tetragonal AgAu5Zn8 [I-4, #82] was studied in r2SCAN, where its Fermi-level DOS projected onto Ag 4d orbitals (per eV per Ag atom) equals 0.026, its Fermi-level DOS projected onto Au 5d orbitals (per eV per Au atom) equals 0.056 and its Fermi-level DOS projected onto Zn 3d orbitals (per eV per Zn atom) equals 0.005.

Within HSE06, CsNiGaF6 [Imma] is found to have a calculated lowest direct bandgap of 5.94 eV.

Within HSE06+BSE, CdI2-type PtO2 is found to have a BSE refractive index at 589 nm of 3.131.

A film with its surfaces parallel to the (100) planes of ZrVSb (about 8 Å thick (on the ordered crystal's own axes)) was studied in vdW-DF-C09, where its work function Φ equals 4.0 eV.

monoclinic Cs2Li4LaAcAs4 [C2/m, #12] was studied in r2SCAN, where its average volume per atom equals 28 Å³/atom.

trigonal TlCrIrO6 [P312, #149] was studied in r2SCAN, where its nearest-neighbour Cr–O distance equals 1.92 Å, its nearest-neighbour Ir–O distance equals 1.94 Å and its nearest-neighbour Tl–O distance equals 2.29 Å.

Cr5Te6Se2 [C2/m] was studied in r2SCAN, where its second-order elastic constant C11 equals 51.9 GPa, its second-order elastic constant C12 equals 29.0 GPa, its second-order elastic constant C13 equals 30.7 GPa, its second-order elastic constant C22 equals 86.1 GPa, its second-order elastic constant C23 equals 27.5 GPa and its second-order elastic constant C33 equals 84.6 GPa.

cubic Mn3RhSi [P213, #198] was studied in r2SCAN, where its ΔHf equals -0.5 eV atom⁻¹.

The (100) surface of AgCr2Te4 [Fd-3m] (ending in Ag over 2 Te and, on the other side, ending in 2 Te over 2 Cr) was studied in r²SCAN+rVV10, where its average surface energy equals 0.71 J m-2 and its average tensile surface stress (τ11 + τ22)/2 equals 0.5 N/m.

monoclinic Ru2IrRhCo5Pt [Cm, #8] was studied in PBEsol, where its density of electronic states g(E) within roughly 0.4 eV on either side of the Fermi level equals 1.391 states/eV per atom, its spin polarization near the Fermi level equals -15.43 %, its largest single-site spin moment (m_max) equals 1.746 Bohr magnetons and its ΔE_mix vs. C2/m Ru2Ir2Co5Pt and C2/m Ru2Rh2Co5Pt equals -0.116 meV per atom.

Rh3Pt [I4/mmm] was studied in PBEsol, where its e-ph resistivity at 300 K (I ∥ ab) equals 5.489 μΩ-cm, its c-axis resistivity due to electron-phonon scattering at 300 K equals 6.138 μΩ-cm, its dimensionless electron–phonon coupling λel-ph equals 0.374 and its conduction-electron mean free path at 300 K equals 7.091 nm.

monoclinic C6H14ClNO5 [P21, #4] was studied in r²SCAN+rVV10, where its N 2p electron count per atom (filled states) equals 4.0, its mean energy of the filled nitrogen 2p states measured from the valence band edge equals -7.06 eV, its Cl 3p electron count per atom (filled states) equals 5.7 and its mean energy of the filled chlorine 3p states measured from the valence band edge equals -0.84 eV.

wurtzite SiGe [P63mc] (+2.4% biaxial strain in the (0001) plane) was studied in mBJ, where its calculated direct band gap equals 0.753 eV.

Ti6TaZn5 [Immm] was studied in r2SCAN, where its unsigned on-site spin magnetic moment (Ta, w/ SOC) equals 0.18 Bohr magnetons.

AuBe5-type UNi5 (+1% biaxial strain in the (001) plane) was studied in PBEsol, where its average volume per atom equals 12 Å³/atom.

As on Zn's site in Zn4O(AsO4)2 [P21/c] (site 4e at 0.4 0.02 0.85, in the growth that favours it most) was studied in r²SCAN with HSE06 band edges (remark: further charges may be stable), where its formation energy ΔEf with the Fermi level at the center of the bandgap equals 1.02 eV.